DFT results

Rb2ReBr2Cl4 (space group I4/mmm) was studied in r2SCAN+rVV10, where its field gradient Vzz (Rb) equals 0.60 ×10²¹ V/m², its field gradient's asymmetry (Rb) equals 0.00, its quadrupole coupling size (Rb) equals 1.93 MHz, its highest NQR line (Rb) equals 0.964 MHz, its field gradient Vzz (Re) equals 7.31 ×10²¹ V/m² and its field gradient's asymmetry (Re) equals 0.00.
CoInTaS₃ (space group P2₁/m, #11) was studied in DFT-r2SCAN, where its field gradient Vzz (Co) equals 3.39 ×10²¹ V/m², its field gradient's asymmetry (Co) equals 0.61, its quadrupole coupling size (Co) equals 34.4 MHz, its highest NQR line (Co) equals 7.09 MHz, its field gradient Vzz (In) equals -3.43 ×10²¹ V/m² and its field gradient's asymmetry (In) equals 0.95.
SrCa₃(CO₃)₄ (space group R32, #155) was studied in DFT-r2SCAN, where its field gradient Vzz (Sr) equals -3.66 ×10²¹ V/m², its field gradient's asymmetry (Sr) equals 0.00, its quadrupole coupling size (Sr) equals 27.0 MHz, its highest NQR line (Sr) equals 4.50 MHz, its field gradient Vzz (Ca) equals -1.46 ×10²¹ V/m² and its field gradient's asymmetry (Ca) equals 0.02.
Within DFT-r2SCAN, TlSrIO₆ (space group P312, #149) is found to have a field gradient Vzz (Tl) of 19.0 ×10²¹ V/m², a field gradient's asymmetry (Tl) of 0.00, a field gradient Vzz (Sr) of -2.45 ×10²¹ V/m², a field gradient's asymmetry (Sr) of 0.00, a quadrupole coupling size (Sr) of 18.0 MHz and a highest NQR line (Sr) of 3.01 MHz.
MnAg₄Au₅ (space group P4/mmm, #123) was studied in DFT-r2SCAN, where its field gradient Vzz (Mn) equals 0.43 ×10²¹ V/m², its field gradient's asymmetry (Mn) equals 0.00, its quadrupole coupling size (Mn) equals 3.44 MHz and its highest NQR line (Mn) equals 1.03 MHz.
Within r2SCAN+rVV10, Y5Sb4S (space group Immm) is found to have a field gradient Vzz (S) of -1.61 ×10²¹ V/m², a field gradient's asymmetry (S) of 0.36, a quadrupole coupling size (S) of 2.70 MHz and a highest NQR line (S) of 1.38 MHz.
C₇H₅FO₂ (space group P2₁/c, #14) was studied in r2SCAN+rVV10, where its field gradient Vzz (F) equals 27.6 ×10²¹ V/m² and its field gradient's asymmetry (F) equals 0.24.
Within DFT-r2SCAN, Ca₂MgIn₂ (space group C2/m, #12) is found to have a field gradient Vzz (Mg) of 0.92 ×10²¹ V/m², a field gradient's asymmetry (Mg) of 0.60, a quadrupole coupling size (Mg) of 4.45 MHz and a highest NQR line (Mg) of 1.26 MHz.
Within DFT-r2SCAN, W4Mn (space group I4/m) is found to have a field gradient Vzz (W) of 6.51 ×10²¹ V/m², a field gradient's asymmetry (W) of 0.59, a field gradient Vzz (Mn) of -0.41 ×10²¹ V/m², a field gradient's asymmetry (Mn) of 0.00, a quadrupole coupling size (Mn) of 3.26 MHz and a highest NQR line (Mn) of 0.979 MHz.
CaPbMgCl₆ (space group P3̄1c, #163) was studied in r2SCAN+rVV10, where its field gradient Vzz (Ca) equals 0.86 ×10²¹ V/m², its field gradient's asymmetry (Ca) equals 0.00, its quadrupole coupling size (Ca) equals 0.847 MHz, its highest NQR line (Ca) equals 0.181 MHz, its field gradient Vzz (Pb) equals 0.44 ×10²¹ V/m² and its field gradient's asymmetry (Pb) equals 0.00.
vacancy-ordered double perovskite Cs₂ZrCl₆ was studied in r2SCAN+rVV10, where its field gradient Vzz (Cs) equals 0.00 ×10²¹ V/m², its field gradient Vzz (Zr) equals 0.00 ×10²¹ V/m², its field gradient Vzz (Cl) equals 4.35 ×10²¹ V/m², its field gradient's asymmetry (Cl) equals 0.00, its quadrupole coupling size (Cl) equals 8.59 MHz and its highest NQR line (Cl) equals 4.30 MHz.
Within r2SCAN+rVV10, KAmSe₄ (space group P4/nbm, #125) is found to have a field gradient Vzz (K) of -0.98 ×10²¹ V/m², a field gradient's asymmetry (K) of 0.00, a quadrupole coupling size (K) of 1.42 MHz, a highest NQR line (K) of 0.712 MHz, a field gradient Vzz (Se) of 51.3 ×10²¹ V/m² and a field gradient's asymmetry (Se) of 0.30.
SrCrTi(PO4)3 (space group R3c) was studied in r2SCAN+U, where its field gradient Vzz (Sr) equals -14.2 ×10²¹ V/m², its field gradient's asymmetry (Sr) equals 0.00, its quadrupole coupling size (Sr) equals 105 MHz, its highest NQR line (Sr) equals 17.4 MHz, its field gradient Vzz (Cr) equals 0.27 ×10²¹ V/m² and its field gradient's asymmetry (Cr) equals 0.00.
Within DFT-r2SCAN, Fe₂Ni₂Cu (space group C2/m, #12) is found to have a field gradient Vzz (Cu) of 1.15 ×10²¹ V/m², a field gradient's asymmetry (Cu) of 0.60, a quadrupole coupling size (Cu) of 6.13 MHz and a highest NQR line (Cu) of 3.24 MHz.
Cs₄AgAuO (space group P2₁/m, #11) was studied in DFT-r2SCAN, where its field gradient Vzz (Ag) equals -0.52 ×10²¹ V/m², its field gradient's asymmetry (Ag) equals 0.65, its field gradient Vzz (O) equals -0.49 ×10²¹ V/m², its field gradient's asymmetry (O) equals 0.26, its quadrupole coupling size (O) equals 0.301 MHz and its highest NQR line (O) equals 0.089 MHz.
Within DFT-r2SCAN, La₂YAg₂Al₇ (space group R3̄m, #166) is found to have a field gradient Vzz (La) of -3.47 ×10²¹ V/m², a field gradient's asymmetry (La) of 0.00, a quadrupole coupling size (La) of 17.3 MHz, a highest NQR line (La) of 3.70 MHz, a field gradient Vzz (Y) of 2.61 ×10²¹ V/m² and a field gradient's asymmetry (Y) of 0.00.
Sc₃Ga₄ (space group I4/mmm, #139) was studied in DFT-r2SCAN, where its field gradient Vzz (Ga) equals -6.60 ×10²¹ V/m², its field gradient's asymmetry (Ga) equals 0.95, its quadrupole coupling size (Ga) equals 27.3 MHz and its highest NQR line (Ga) equals 15.5 MHz.
Sc₄InC₂Bi (space group P6̄m2, #187) was studied in DFT-r2SCAN, where its field gradient Vzz (In) equals -32.7 ×10²¹ V/m², its field gradient's asymmetry (In) equals 0.00, its quadrupole coupling size (In) equals 610 MHz, its highest NQR line (In) equals 102 MHz, its field gradient Vzz (C) equals 0.51 ×10²¹ V/m² and its field gradient's asymmetry (C) equals 0.00.
Pd4GeAs (space group Pnma) was studied in DFT-r2SCAN, where its field gradient Vzz (Ge) equals 1.75 ×10²¹ V/m², its field gradient's asymmetry (Ge) equals 0.73, its quadrupole coupling size (Ge) equals 8.31 MHz, its highest NQR line (Ge) equals 1.32 MHz, its field gradient Vzz (As) equals -6.21 ×10²¹ V/m² and its field gradient's asymmetry (As) equals 0.89.
Within DFT-r2SCAN, Sc12MgFe6 (space group Im-3) is found to have a field gradient Vzz (Sc) of -2.63 ×10²¹ V/m², a field gradient's asymmetry (Sc) of 0.11, a quadrupole coupling size (Sc) of 14.0 MHz, a highest NQR line (Sc) of 3.00 MHz, a field gradient Vzz (Mg) of 0.00 ×10²¹ V/m² and a field gradient Vzz (Fe) of -4.24 ×10²¹ V/m².
Eu(OH)₃ (space group P6₃/m, #176) was studied in DFT-r2SCAN, where its field gradient Vzz (O) equals 12.9 ×10²¹ V/m², its field gradient's asymmetry (O) equals 0.04, its quadrupole coupling size (O) equals 7.99 MHz, its highest NQR line (O) equals 2.40 MHz, its field gradient Vzz (H) equals 4.54 ×10²¹ V/m² and its field gradient's asymmetry (H) equals 0.01.
KNa₂P₃O₉ (space group P1̄, #2) was studied in DFT-r2SCAN, where its field gradient Vzz (K) equals 3.04 ×10²¹ V/m², its field gradient's asymmetry (K) equals 0.46, its quadrupole coupling size (K) equals 4.43 MHz and its highest NQR line (K) equals 2.29 MHz.
NiGeTeO₆ (space group P3̄1c, #163) was studied in r2SCAN+U, where its field gradient Vzz (Ni) equals -0.45 ×10²¹ V/m², its field gradient's asymmetry (Ni) equals 0.00, its quadrupole coupling size (Ni) equals 1.76 MHz, its highest NQR line (Ni) equals 0.881 MHz, its field gradient Vzz (Ge) equals 2.39 ×10²¹ V/m² and its field gradient's asymmetry (Ge) equals 0.00.
Within r2SCAN+U, AgBiNiF6 (space group P-31c) is found to have a field gradient Vzz (Ag) of 2.96 ×10²¹ V/m², a field gradient's asymmetry (Ag) of 0.00, a field gradient Vzz (Bi) of 20.1 ×10²¹ V/m², a field gradient's asymmetry (Bi) of 0.00, a quadrupole coupling size (Bi) of 205 MHz and a highest NQR line (Bi) of 34.2 MHz.
Within DFT-r2SCAN, HfVCo (space group Imma, #74) is found to have a field gradient Vzz (Hf) of -8.62 ×10²¹ V/m², a field gradient's asymmetry (Hf) of 0.97, a quadrupole coupling size (Hf) of 702 MHz, a highest NQR line (Hf) of 135 MHz, a field gradient Vzz (V) of 0.96 ×10²¹ V/m² and a field gradient's asymmetry (V) of 0.69.
Within DFT-r2SCAN, Sc₂Ni₃IrSi₄ (space group P4̄m2, #115) is found to have a field gradient Vzz (Sc) of 1.54 ×10²¹ V/m², a field gradient's asymmetry (Sc) of 0.09, a quadrupole coupling size (Sc) of 8.21 MHz and a highest NQR line (Sc) of 1.76 MHz.
Within DFT-r2SCAN, Zn₈Ga₆Al (space group R3̄, #148) is found to have a field gradient Vzz (Ga) of -5.05 ×10²¹ V/m², a field gradient's asymmetry (Ga) of 0.11, a quadrupole coupling size (Ga) of 20.9 MHz, a highest NQR line (Ga) of 10.5 MHz, a field gradient Vzz (Al) of 1.36 ×10²¹ V/m² and a field gradient's asymmetry (Al) of 0.00.
TlGaSe₂ (space group I4/mcm, #140) was studied in r2SCAN+rVV10, where its field gradient Vzz (Se) equals -17.2 ×10²¹ V/m² and its field gradient's asymmetry (Se) equals 0.79.
Tl₃TaSe₃S (space group R3m, #160) was studied in r2SCAN+rVV10, where its field gradient Vzz (Tl) equals -12.3 ×10²¹ V/m², its field gradient's asymmetry (Tl) equals 0.19, its field gradient Vzz (Ta) equals -2.41 ×10²¹ V/m², its field gradient's asymmetry (Ta) equals 0.00, its quadrupole coupling size (Ta) equals 185 MHz and its highest NQR line (Ta) equals 39.6 MHz.
AgBi₂InSe₅ (space group Cmc2₁, #36) was studied in r2SCAN+rVV10, where its field gradient Vzz (Ag) equals 2.42 ×10²¹ V/m², its field gradient's asymmetry (Ag) equals 0.48, its field gradient Vzz (In) equals 4.64 ×10²¹ V/m², its field gradient's asymmetry (In) equals 0.56, its quadrupole coupling size (In) equals 86.6 MHz and its highest NQR line (In) equals 14.1 MHz.
Within r2SCAN+rVV10, ordered Sr₀.₂₅Ca₀.₇₅Se (space group Cmmm, #65) is found to have a field gradient Vzz (Sr) of -0.38 ×10²¹ V/m², a field gradient's asymmetry (Sr) of 0.97, a quadrupole coupling size (Sr) of 2.81 MHz and a highest NQR line (Sr) of 0.430 MHz.
Within r2SCAN+U+rVV10, TiF (space group R3̄m, #166) is found to have a field gradient Vzz (Ti) of -1.30 ×10²¹ V/m², a field gradient's asymmetry (Ti) of 0.00, a quadrupole coupling size (Ti) of 7.78 MHz, a highest NQR line (Ti) of 1.67 MHz, a field gradient Vzz (F) of -1.63 ×10²¹ V/m² and a field gradient's asymmetry (F) of 0.00.